Simulation summary

tetragonal Sr3YZn4 (space group P4/mmm)
functional: r²SCAN
G: 22.9 GPa
elastic modulus: 56.2 GPa
Poisson's ratio: 0.23
mass density: 4.66 g/cm³
bulk modulus B: 34.4 GPa
universal elastic anisotropy index: 0.17

cubic RuPtP (space group F-43m)
functional: SevenNet-l3i5 (machine-learned potential)
lowest zone-centre optic mode frequency (negative when imaginary): 150.7 cm^-1